Within r2SCAN meta-GGA, YC (space group P63/mmc) is found to have a conventional cell volume (Z = 2) of 66.88 Å³.
Within PET-OMAD-S (machine-learned potential), B2 RuAl (space group Pm-3m) is found to have a conventional cell volume of 26.31 Å³ and a number of formula units Z of 1.
Mg2TiAl (space group P4/mmm) was studied in r2SCAN meta-GGA, where its conventional cell volume (4 atoms) equals 73.12 Å³.
Ba2HgCu (space group R3m) was studied in HSE06 hybrid DFT, where its conventional cell volume (hexagonal axes, Z = 3) equals 500.5 Å³ and its volume per atom equals 41.71 Å³.